The (0001) facet of MoS2 (molybdenum sulfide) [P63/mmc, No. 194] was studied in band alignment (HSE06, as a correction to r2SCAN+rVV10), where its margin for making hydrogen at pH 7 by HSE06 equals -0.22 eV, its margin for making oxygen at pH 7 by HSE06 equals 0.22 eV and its limiting margin for splitting neutral water by HSE06 at the most stable face equals -0.22 eV.